Mo3Co4Sn2 (P-3m1, #164), +1.12% shear strain between [1-100] and [0001]
functional: r²SCAN+rVV10
D(E) averaged from about 0.2 eV below to about 0.2 eV above EF: 0.570 states/eV per atom
spin polarization P close to the Fermi level: 26.59 %
maximum local spin moment: 1.674 Bohr magnetons

NiCuIn4 (P4/mmm, #123)
functional: OFR2
D(E) averaged from about 0.2 eV below to about 0.2 eV above EF: 0.360 states/eV per atom

NbW2 (P-3m1, #164), (10-10) slab, 3.9 Å film
functional: r²SCAN
D(E) averaged from about 0.2 eV below to about 0.2 eV above EF: 1.027 states/eV per atom

Pt2Cu3Al3 (P-62m, #189), on the lattice of Ni2Cu3Al3
functional: HSE12s
D(E) averaged from about 0.2 eV below to about 0.2 eV above EF: 0.198 states/eV per atom

SrAl2GaSi (I4mm)
functional: GGA-PBEsol
D(E) averaged from about 0.2 eV below to about 0.2 eV above EF: 0.462 states/eV per atom

HfTe2 (P63mc, #186), at 4.5 GPa
functional: N12
D(E) averaged from about 0.2 eV below to about 0.2 eV above EF: 0.333 states/eV per atom

Au2GeSb (R-3m, #166), (11-20) slab, 7.9 Å film
functional: SCAN+rVV10
D(E) averaged from about 0.2 eV below to about 0.2 eV above EF: 0.501 states/eV per atom

SrLuZn2Si2 (P-3m1, #164)
functional: MS0
D(E) averaged from about 0.2 eV below to about 0.2 eV above EF: 0.422 states/eV per atom

Sr4ZnIn3 (P4/mmm, #123)
functional: HSE
D(E) averaged from about 0.2 eV below to about 0.2 eV above EF: 0.568 states/eV per atom

Y4SnSbS2 (P2/m, #10)
functional: WC
D(E) averaged from about 0.2 eV below to about 0.2 eV above EF: 0.346 states/eV per atom

fluorite-type PtSn2 (Fm-3m, #225), +1% biaxial strain in the (111) plane
functional: optB88-vdW
D(E) averaged from about 0.2 eV below to about 0.2 eV above EF: 0.401 states/eV per atom
mean Fermi speed: 8.539 10⁵ m/s
strain energy: 1.449 meV/atom
direction-averaged in-plane stress σip (positive for tension): 0.871 GPa

Ti2TaS5Se (P3m1, #156)
functional: HISS
D(E) averaged from about 0.2 eV below to about 0.2 eV above EF: 0.244 states/eV per atom

Ca2ZnCd3Ga2Al2 (C2, #5), +1.5% shear strain between [001] and [010]
functional: N12
D(E) averaged from about 0.2 eV below to about 0.2 eV above EF: 0.316 states/eV per atom
strain energy: 0.498 meV/atom
shear stress component: 0.517 GPa

Ag8P (I4/mmm, #139), (110) slab, 12.1 Å film
functional: GGA-PBEsol
D(E) averaged from about 0.2 eV below to about 0.2 eV above EF: 0.316 states/eV per atom

ordered Sr0.25Ca0.75Ge (Cm, #8), +2% uniaxial strain along [100]
functional: GGA-PBEsol
D(E) averaged from about 0.2 eV below to about 0.2 eV above EF: 0.436 states/eV per atom
strain energy: 2.666 meV/atom
uniaxial stress (tension positive): 1.599 GPa

Ti4ZnCoN2 (Amm2, #38), +2.4% biaxial strain in the (010) plane
functional: HSE
D(E) averaged from about 0.2 eV below to about 0.2 eV above EF: 0.406 states/eV per atom
strain energy: 16.99 meV/atom
direction-averaged in-plane stress σip (positive for tension): 9.128 GPa